Computed values

YPd6Cu (P4/mmm, #123) by DFT (r2SCAN) -> average Bader volume of Y 12.9 Å3, average Bader volume of Pd 16.9 Å3, average Bader volume of Cu 11.6 Å3